DFT results

hexagonal Ra2CePtO6 [P6_3/mmc], (10-10) surface plane; r2SCAN+U (remark: with the H2O split); H2O adsorption energy (ΔE_ads) at a cationic metal or metalloid center: -1.67 eV; relative energy of adsorption ΔEad(CO) − ΔEad(H2O) at a surface metal or metalloid ion: 0.12 eV